Simulation summary

Calculations on Sc3PtZn2 (space group P-3m1) with r2SCAN yield a cell volume V of 108.4 Å³, a number of atoms in the cell of 6 and a volume per atom of 18.07 Å³. With r2SCAN, we obtain for YbSi2 (space group P6/mmm) a cell volume V (Z = 1) of 54.81 Å³. With r2SCAN, we obtain for Zr7O8N4 (space group P-1) a unit-cell volume of 234.1 Å³ and a number of atoms in the cell of 19. Calculations on cubic barium fluoride with PBE yield a unit-cell volume (Z = 4) of 246.7 Å³. With r2SCAN+rVV10, we obtain for Ac2MgHfSe6 (space group P2_1/c) a unit cell volume (Z = 2) of 533.0 Å³. Calculations on Ta3NbNi2 (space group Amm2) with HSE06 yield a cell volume V of 184.2 Å³ and a number of atoms in the cell of 12. Calculations on Mg3PtAl3Ge2 (space group P-62m) with r2SCAN yield a conventional cell volume of 157.6 Å³, a number of formula units Z of 1 and a volume per atom of 17.51 Å³. Calculations on K2InI5 (space group C2) with r2SCAN yield a conventional cell volume (16 atoms) of 804.9 Å³ and a volume per atom of 50.31 Å³.